Simulation summary

monoclinic MnPO₄ (manganese(III) orthophosphate) (space group #15), ion: H, by: interstitial, directions: 1 / r2SCAN+U (on a learned potential's structures, which DFT didn't relax again where its forces were small, with any size correction from that potential's own relaxations) / hydrogen interstitial migration energy along the most favorable pathway 0.26 eV